Calculations on orthorhombic lead sulfide [Cmcm] with DFT-PBEsol yield a calculated density of 7.90 g/cc. Measurements on PbS (Fm-3m) find a density of 7.61 g/cm³ (298 K). Calculations on Yb3Ga8 [Immm] with DFT (r2SCAN) yield a calculated density of 8.05 g/cc, a signed distance to the hull of all other phases (positive above) of 12 meV atom⁻¹, a cohesive energy of the solid of 3.16 eV atom⁻¹ and an electronic DOS g(E_F) of 0.58 per eV per atom. With r2SCAN+rVV10, we obtain for triclinic Rb2PbCrBr6 [P-1] a calculated density of 4.69 g/cc, a signed distance to the hull of all other phases (positive above) of 9 meV atom⁻¹ and a cohesive energy of the solid of 3.17 eV atom⁻¹. Calculations on cubic MgRu [Pm-3m] with DFT-PBE yield a calculated density of 6.78 g/cc, a cohesive energy of the solid of 3.85 eV atom⁻¹ and an electronic DOS g(E_F) of 1.47 per eV per atom. With DFT (r2SCAN), we obtain for tetragonal MnRuIr [P4/mmm] a calculated density of 14.16 g/cc, a signed distance to the hull of all other phases (positive above) of 80 meV atom⁻¹, a cohesive energy of the solid of 5.78 eV atom⁻¹ and an electronic DOS g(E_F) of 0.67 per eV per atom. With DFT (r2SCAN), we obtain for trigonal Sc2CuAuSi2 [P3m1] a calculated density of 6.74 g/cc, a signed distance to the hull of all other phases (positive above) of 34 meV atom⁻¹, a cohesive energy of the solid of 4.84 eV atom⁻¹ and an electronic DOS g(E_F) of 0.22 per eV per atom. Calculations on rhombohedral Nb2BiH2Te [R3m] with DFT-PBE yield a calculated density of 7.64 g/cc, a signed distance to the hull of all other phases (positive above) of 84 meV atom⁻¹, a cohesive energy of the solid of 4.09 eV atom⁻¹ and an electronic DOS g(E_F) of 0.43 per eV per atom. Calculations on monoclinic cobalt(III) oxide [C2/m] with r2SCAN+U yield a calculated density of 5.58 g/cc and a signed distance to the hull of all other phases (positive above) of 162 meV atom⁻¹. When Co2O3 (hexagonal) is measured, the density is 5.18 g/cm³.